I4/mcm Mo2B(211) on Pm-3m SrZrO3(100) was studied in r²SCAN+rVV10 (remark: this method failed a lab check: work of separation), where its interfacial work of separation equals 2.02 J/m2.

Within r²SCAN+rVV10, cubic CdSe(110) grown on orthorhombic CaCl₂(010) is found to have an interfacial work of separation of 0.73 J/m2, a minimum interfacial distance of 2.63 Å and a potential step due to the interface dipole of -0.25 eV.

hexagonal Ti(0001) grown on tetragonal Cu₂HgSiTe₄(001) was studied in r²SCAN+rVV10 (remark: this method failed a lab check: work of separation), where its interfacial work of separation equals 2.70 J/m2.

tetragonal Hf₃Te₂(001) grown on cubic AcH₂(111) was studied in r²SCAN+rVV10, where its interfacial work of separation equals 0.993 J/m2, its minimum interfacial distance equals 3.03 Å and its junction contact potential equals 1.75 eV.

cubic BN(110) grown on cubic InP(110) was studied in r²SCAN+rVV10, where its interfacial work of separation equals 0.245 J/m2, its minimum interfacial distance equals 3.07 Å and its potential step due to the interface dipole equals -0.124 eV.

trigonal Ac₂O₃(011̄1) grown on orthorhombic YCuS₂(101) was studied in r²SCAN+rVV10, where its interfacial work of separation equals 1.23 J/m2, its minimum interfacial distance equals 2.01 Å and its potential step due to the interface dipole equals -1.44 eV.

Within r²SCAN+rVV10, rhombohedral Bi₂Te₃(0001) grown on tetragonal SnO(001) is found to have an interfacial work of separation of 0.27 J/m2 and a minimum interfacial distance of 3.89 Å.

Within r²SCAN+rVV10, Pd(001) in contact with Pb-terminated tetragonal perovskite-structured PbTiO₃(100) (remark: this method failed a lab check: a work of adhesion's change between two substrates) is found to have an interfacial work of separation of 1.24 J/m2, an adhesion work (no more than twice the surface energy of the metal) of 1.24 J/m2 and a wetting angle of 114 deg.

cubic FeNi₃(110) grown on orthorhombic Cu₃Sn(100) was studied in r²SCAN+rVV10, where its interfacial work of separation equals 3.48 J/m2, its minimum interfacial distance equals 2.43 Å and its junction contact potential equals -0.24 eV.

Cd(0001) in contact with scheelite-structured LiYF₄(112) was studied in r²SCAN+rVV10 (remark: this method failed a lab check: a work of adhesion's change between two substrates), where its interfacial work of separation equals 0.31 J/m2, its adhesion work (no more than twice the surface energy of the metal) equals 0.31 J/m2 and its wetting angle equals 109 deg.

Within r²SCAN+rVV10, orthorhombic AuSn₄(001) grown on post-perovskite CaPtO₃(011) (remark: this method failed a lab check: work of separation) is found to have an interfacial work of separation of 1.83 J/m2.

Within r²SCAN+rVV10, cubic HfN(100) grown on ε-GaSe(0001) (remark: this method failed a lab check: work of separation) is found to have an interfacial work of separation of 1.10 J/m2.

cubic PbS(100) grown on zinc-blende ZnTe(110), lattice match 2 was studied in r²SCAN+rVV10, where its interfacial work of separation equals 0.408 J/m2, its minimum interfacial distance equals 2.38 Å and its potential step due to the interface dipole equals -1.08 eV.

Within r²SCAN+rVV10, face-centered cubic Ag(100) grown on tetragonal Ba₃In₂O₆(001) (remark: this method failed a lab check: work of separation) is found to have an interfacial work of separation of 0.771 J/m2.

Within r²SCAN+rVV10, cubic Laves phase YNi₂(100) grown on rhombohedral CaCN₂(011̄2) (remark: this method failed a lab check: work of separation) is found to have an interfacial work of separation of 0.965 J/m2.

orthorhombic Cu₂GeTe₃(010) grown on tetragonal TeO₂(101) was studied in r²SCAN+rVV10 (remark: this method failed a lab check: work of separation), where its interfacial work of separation equals 0.28 J/m2.

Within r²SCAN+rVV10, cubic LuRh₂(110) grown on cubic AlSb(110) (remark: this method failed a lab check: work of separation) is found to have an interfacial work of separation of 2.82 J/m2.

Rh(001) in contact with TiO₂(101) (anatase type) was studied in r²SCAN+rVV10 (remark: this method failed a lab check: a work of adhesion's change between two substrates), where its interfacial work of separation equals 1.44 J/m2, its adhesion work (no more than twice the surface energy of the metal) equals 1.44 J/m2 and its wetting angle equals 122 deg.

tetragonal SnO₂(100) grown on cubic ScN(100) was studied in r²SCAN+rVV10, where its interfacial work of separation equals 1.51 J/m2, its minimum interfacial distance equals 2.05 Å and its potential step due to the interface dipole equals 2.50 eV.

rhombohedral CuRhO₂(101̄1) grown on chalcopyrite AgAlTe₂(103), lattice match 2 was studied in r²SCAN+rVV10, where its interfacial work of separation equals 2.02 J/m2, its minimum interfacial distance equals 1.76 Å and its potential step due to the interface dipole equals 0.176 eV.

Within r²SCAN+rVV10, α-Ti₂Se(010) grown on tetragonal Ba₂ZnN₂(101) (remark: this method failed a lab check: work of separation) is found to have an interfacial work of separation of 1.66 J/m2.

Within r²SCAN+rVV10, bcc Na(110) grown on hexagonal Mg(0001), lattice match 3 is found to have an interfacial work of separation of 0.756 J/m2, a minimum interfacial distance of 3.13 Å and a junction contact potential of -0.856 eV.

Within r²SCAN+rVV10, cubic BaO(100) grown on perovskite CaSnO₃(010) is found to have an interfacial work of separation of 2.79 J/m2, a minimum interfacial distance of 2.12 Å and a potential step due to the interface dipole of -2.76 eV.

Within r²SCAN+rVV10, Rh(111) in contact with rock salt-structured NbN(001) is found to have an interfacial work of separation of 3.61 J/m2, an adhesion work (no more than twice the surface energy of the metal) of 3.61 J/m2, a wetting angle of 69.3 deg and an interface spacing of 2.15 Å.

Within r²SCAN+rVV10, orthorhombic InVO₄(010) grown on TiO₂(110) (P4₂/mnm) is found to have an interfacial work of separation of 0.665 J/m2, a minimum interfacial distance of 2.04 Å and a potential step due to the interface dipole of 0.191 eV.

cubic K₂PtCl₆(110) grown on cubic CdTe(110) was studied in r²SCAN+rVV10, where its interfacial work of separation equals 0.192 J/m2, its minimum interfacial distance equals 2.86 Å and its potential step due to the interface dipole equals -0.104 eV.

Within r²SCAN+rVV10, hexagonal Mg(0001) grown on cubic Mo₃Si(100) is found to have an interfacial work of separation of 2.33 J/m2, a minimum interfacial distance of 2.64 Å and a junction contact potential of -0.256 eV.

Within r²SCAN+rVV10, orthorhombic Ca₂SiO₄(100) grown on monoclinic Ba₃As₁₄(010) is found to have an interfacial work of separation of 0.82 J/m2, a minimum interfacial distance of 2.63 Å and a potential step due to the interface dipole of -3.06 eV.

rhombohedral Ge₄As₂Te₇(0001) grown on orthorhombic BaPdS₂(110) was studied in r²SCAN+rVV10, where its interfacial work of separation equals 0.35 J/m2 and its minimum interfacial distance equals 3.40 Å.

Within r²SCAN+rVV10, Pmn21 Ag3PS4(110) on Fdd2 TiP2S6(110) is found to have an interfacial work of separation of 0.191 J/m2, a minimum interfacial distance of 2.49 Å and a potential step due to the interface dipole of -0.00777 eV.

Within r²SCAN+rVV10, I41/amd Mg2NF(001) on Fm-3m NdN(100) is found to have an interfacial work of separation of 0.78 J/m2, a minimum interfacial distance of 2.27 Å and a potential step due to the interface dipole of -0.20 eV.

Within r²SCAN+rVV10, rock-salt LiF(100) grown on tetragonal SrCu₂O₂(101) is found to have an interfacial work of separation of 0.558 J/m2, a minimum interfacial distance of 1.87 Å and a potential step due to the interface dipole of 0.153 eV.